Simulation summary

formula  symmetry  functional  result
V5As4  I4/m  r²SCAN  average Bader volume per V atom 10.8 Å3; average Bader volume per As atom 21.4 Å3
Rb$_{2}$KSbCl$_{6}$  P2$_{1}$/c  r2SCAN+rVV10  average Bader volume per Rb atom 28.8 Å3; average Bader volume per K atom 20.5 Å3; average Bader volume per Sb atom 18.3 Å3; average Bader volume per Cl atom 36.2 Å3
Rb$_{5}$InS$_{4}$  P2$_{1}$/m  r2SCAN+rVV10  average Bader volume per Rb atom 29.2 Å3; average Bader volume per In atom 20.2 Å3; average Bader volume per S atom 40.3 Å3
CuPdAsS$_{2}$  Cmc2$_{1}$  r²SCAN  average Bader volume per Cu atom 12.9 Å3; average Bader volume per Pd atom 16.0 Å3; average Bader volume per As atom 17.5 Å3; average Bader volume per S atom 20.9 Å3
CaBeF$_{4}$  I4$_{1}$/amd  r²SCAN  average Bader volume per Ca atom 11.1 Å3; average Bader volume per Be atom 1.3 Å3; average Bader volume per F atom 14.9 Å3
Cu$_{4}$ScTe$_{4}$  I-42m  r²SCAN  average Bader volume per Cu atom 17.0 Å3; average Bader volume per Sc atom 11.5 Å3; average Bader volume per Te atom 35.0 Å3
Bi5Rh2O12  C2/m  r²SCAN  average Bader volume per Bi atom 17.3 Å3; average Bader volume per Rh atom 10.9 Å3; average Bader volume per O atom 13.3 Å3
Rb2HfBr5F  I4mm  r2SCAN+rVV10  average Bader volume per Rb atom 29.7 Å3; average Bader volume per Hf atom 11.8 Å3; average Bader volume per Br atom 38.4 Å3; average Bader volume per F atom 20.9 Å3
LiCdInBr4  P21/m  r2SCAN+rVV10  average Bader volume per Li atom 3.7 Å3; average Bader volume per Cd atom 19.1 Å3; average Bader volume per In atom 31.0 Å3; average Bader volume per Br atom 37.1 Å3
MgSc$_{2}$VO$_{6}$  P1  r2SCAN+U  average Bader volume per Mg atom 4.7 Å3; average Bader volume per Sc atom 8.5 Å3; average Bader volume per V atom 6.9 Å3; average Bader volume per O atom 13.2 Å3
MnCrTeO$_{6}$  C2/c  r2SCAN+U  average Bader volume per Mn atom 8.6 Å3; average Bader volume per Cr atom 7.4 Å3; average Bader volume per Te atom 8.4 Å3; average Bader volume per O atom 12.0 Å3
BaMgZn$_{3}$  P4$_{2}$/mmc  r²SCAN  average Bader volume per Ba atom 28.5 Å3; average Bader volume per Mg atom 10.1 Å3; average Bader volume per Zn atom 26.7 Å3
Ba$_{2}$YPd$_{3}$Sb$_{4}$  P-4m2  r2SCAN+rVV10  average Bader volume per Ba atom 26.8 Å3; average Bader volume per Y atom 17.2 Å3; average Bader volume per Pd atom 23.8 Å3; average Bader volume per Sb atom 30.1 Å3
NaTi$_{2}$I$_{6}$  C2  r2SCAN+U+rVV10  average Bader volume per Na atom 10.1 Å3; average Bader volume per Ti atom 12.7 Å3; average Bader volume per I atom 47.2 Å3
Pd$_{3}$ZnIn$_{2}$  P4/mmm  r²SCAN  average Bader volume per Pd atom 17.9 Å3; average Bader volume per Zn atom 11.9 Å3; average Bader volume per In atom 15.9 Å3
HfTeSe  P2$_{1}$/m  r2SCAN+rVV10  average Bader volume per Hf atom 13.9 Å3; average Bader volume per Te atom 38.8 Å3; average Bader volume per Se atom 33.2 Å3